- C5H8O3S (P-1, #2): r²SCAN+rVV10 mean Bader charge (C) 0.13 e, mean Bader charge (H) 0.09 e, mean Bader charge (O) -1.32 e, mean Bader charge (S) 2.58 e
- InSnBr2Cl (Imm2, #44): r²SCAN+rVV10 mean Bader charge (In) 0.90 e, mean Bader charge (Sn) 1.01 e, mean Bader charge (Br) -0.62 e, mean Bader charge (Cl) -0.67 e
- K2SnF6 (P-3m1, #164): r²SCAN mean Bader charge (K) 0.91 e, mean Bader charge (Sn) 2.81 e, mean Bader charge (F) -0.77 e
- ScAg3Zn4 (P4/mmm, #123): r²SCAN mean Bader charge (Sc) 1.47 e, mean Bader charge (Ag) -0.43 e, mean Bader charge (Zn) -0.04 e